Compound & Space group & Theory & Result & experiment \\
\hline
BaHI & P4/nmm, #129 & r²SCAN+rVV10 & computed smallest direct band-gap energy E_g,dir 3.05 eV & - \\
CuSbCl4 & I41/a, #88 & HSE06 hybrid DFT & computed smallest direct band-gap energy E_g,dir 2.58 eV & - \\
AgB6S3 & R-3, #148 & DFT (PBE) & computed smallest direct band-gap energy E_g,dir 0.88 eV & - \\
HfRuOsSi & F-43m & HSE06 hybrid DFT & computed smallest direct band-gap energy E_g,dir 1.34 eV & - \\
Li5VO2F4 & P-3m1, #164 & HSE06 hybrid DFT & computed smallest direct band-gap energy E_g,dir 3.02 eV; volumetric mass density 3.18 g/cm3 & - \\
CsH & I4/mcm, #140 & HSE06 hybrid DFT & computed smallest direct band-gap energy E_g,dir 3.55 eV & CsH (Fm-3m): band gap = 4.4 eV (at zero pressure) \\
double perovskite Cs2InSbCl6 & - & HSE06 hybrid DFT & computed smallest direct band-gap energy E_g,dir 0.74 eV & - \\
Rb2Mg2AsP & P-6m2 & HSE06 hybrid DFT & computed smallest direct band-gap energy E_g,dir 1.41 eV & - \\
Li5BO4 & P21/m, #11 & HSE06 hybrid DFT & computed smallest direct band-gap energy E_g,dir 8.01 eV & - \\
Zn2In2N3F & P-4m2, #115 & HSE06 hybrid DFT & computed smallest direct band-gap energy E_g,dir 1.30 eV & - \\
Ba2CrZn2As2O2 & I4/mmm, #139 & r2SCAN meta-GGA & computed smallest direct band-gap energy E_g,dir 0.85 eV & - \\
La2CuFeO6 & R-3 & r²SCAN+U & computed smallest direct band-gap energy E_g,dir 1.00 eV & - \\
NaBiMo2O8 & I-4, #82 & HSE06 hybrid DFT & computed smallest direct band-gap energy E_g,dir 4.12 eV & - \\
BaInS2Br & C2221, #20 & HSE06 hybrid DFT & computed smallest direct band-gap energy E_g,dir 3.30 eV & - \\
RbBeF3 & Pm-3m & HSE06 hybrid DFT & computed smallest direct band-gap energy E_g,dir 9.49 eV; volumetric mass density 4.53 g/cm3; formation energy with respect to competing phases 488 meV atom⁻¹ & - \\
2H-LiNbS2 & P63/mmc & r2SCAN meta-GGA & computed smallest direct band-gap energy E_g,dir 1.68 eV & - \\
Ag3F8 & P-1 & r2SCAN meta-GGA & computed smallest direct band-gap energy E_g,dir 0.83 eV & - \\
Si7AsH7 & Pm & HSE06 hybrid DFT & computed smallest direct band-gap energy E_g,dir 2.19 eV & - \\
BiSb2S2 & C2/m & HSE06 hybrid DFT & computed smallest direct band-gap energy E_g,dir 0.68 eV & - \\
KLaTi2O6 & Amm2, #38 & HSE06 hybrid DFT & computed smallest direct band-gap energy E_g,dir 3.68 eV & - \\
TaI4Br & C2/m, #12 & HSE06 hybrid DFT & computed smallest direct band-gap energy E_g,dir 1.82 eV & - \\
NaSr2Ni2N3 & I4/mmm, #139 & HSE06 hybrid DFT & computed smallest direct band-gap energy E_g,dir 1.10 eV & - \\
BaSc2OF6 & Pm, #6 & r2SCAN meta-GGA & computed smallest direct band-gap energy E_g,dir 5.39 eV & - \\
CsNa2Sb & Fm-3m, #225 & HSEsol & computed smallest direct band-gap energy E_g,dir 1.46 eV; volumetric mass density 3.94 g/cm3; formation energy with respect to competing phases 45 meV atom⁻¹ & - \\